According to r2SCAN meta-GGA, inverse perovskite Sm<sub>3</sub>InN has a shear modulus of 62.1 GPa, a Young's modulus of 150 GPa, a Poisson ratio of 0.21, a density of 8.01 g/cm³, a hydrostatic bulk modulus of 86.4 GPa and a universal anisotropy index of 0.03.
At the r2SCAN meta-GGA level, MgZn<sub>2</sub>N<sub>2</sub> (space group P-3m1, no. 164) shows a shear modulus of 66 GPa and a Young's modulus of 172 GPa.